Simulation summary

R3̄m B₁₃C₂(0001) on an Ibam SiSe₂(100) substrate by r2SCAN+rVV10 => minimum distance across the interface d_min 2.00 Å